DFT results

At the PBEsol level, La2AlGe in C2 shows a unit cell volume (8 atoms) of 214.5 Å³ and a volume per atom of 26.82 Å³.
According to r2SCAN, rock-salt GaN in Fm-3m has a unit cell volume (8 atoms) of 74.99 Å³.
At the LDA level, TiMo2N in P4/nmm shows a unit cell volume of 98.60 Å³ and a number of formula units Z of 2.
According to r2SCAN+rVV10, InZr3Te6 in P21/m has a unit cell volume of 607.0 Å³ and a number of atoms in the cell of 20.
At the r2SCAN level, As3POS5 in Cm shows a unit cell volume (Z = 2) of 547.0 Å³.
At the TM level, cooperite (PtS) shows a unit cell volume (4 atoms) of 73.61 Å³ and a volume per atom of 18.40 Å³.
At the SCAN+rVV10 level, CaWF6 in P312 shows a unit cell volume (8 atoms) of 117.0 Å³.
At the r2SCAN level, RbBiF6 in Fm-3m shows a unit cell volume of 880.6 Å³ and a number of formula units Z of 4.
According to PBEsol, BaCaMg2P2H2 in Imma has a unit cell volume of 609.1 Å³ and a number of formula units Z of 4.
According to r2SCAN, Nb4Ru7Ge6 in Im-3m has a unit cell volume of 513.7 Å³ and a number of atoms in the cell of 34.
According to r2SCAN, Ca3Rh2Sn7 in Cmmm has a unit cell volume (24 atoms) of 602.9 Å³.
According to r2SCANh, Sr16Ge15SiO48 in Fm-3m has a unit cell volume of 3459 Å³ and a number of formula units Z of 4.
At the PBE level, KAuSeO6 in P312 shows a unit cell volume of 138.6 Å³, a number of atoms in the cell of 9 and a volume per atom of 15.40 Å³.
According to rev-vdW-DF2, GeSc3SbSe7 in P3m1 has a unit cell volume (12 atoms) of 299.5 Å³.
At the r2SCAN level, Sc3C4 in P4/mnc shows a unit cell volume of 846.3 Å³ and a number of formula units Z of 10.
According to PBEsol, Sr3MoO6 in C2/m has a unit cell volume (20 atoms) of 292.1 Å³.
According to PBEsol, LiMgPt in Cmcm has a unit cell volume of 181.6 Å³ and a number of atoms in the cell of 12.
According to r2SCAN, GdThN2 in I41/amd has a unit cell volume of 262.4 Å³ and a number of formula units Z of 4.
At the PBEsol level, VNi2 in I4/mmm shows a unit cell volume of 67.05 Å³, a number of formula units Z of 2 and a volume per atom of 11.18 Å³.
At the r2SCAN level, TaCo8 in I4/mmm shows a unit cell volume (Z = 2) of 205.2 Å³.
According to PBEsol, MgCdPb2P4 in I-4 has a unit cell volume of 421.7 Å³ and a number of formula units Z of 2.
According to r2SCAN, Cu3NbSe4 in I-42m has a unit cell volume (16 atoms) of 348.7 Å³.
According to PBEsol, Ga6Se7 in P21/m has a unit cell volume of 550.2 Å³, a number of formula units Z of 2 and a volume per atom of 21.16 Å³.
At the r2SCAN+rVV10 level, Sc6CoCu5 in Immm shows a unit cell volume (Z = 2) of 397.7 Å³ and a volume per atom of 16.57 Å³.